Simulation summary

TaRhIr2 (P4/mmm, No. 123) | r²SCAN | bulk modulus K 330 GPa
Cd2Pb2SeTe3 (R3m, No. 160), in the Cd2Hg2SeTe3 lattice | PBEsol0+SOC | calculated E_gap 1.33 eV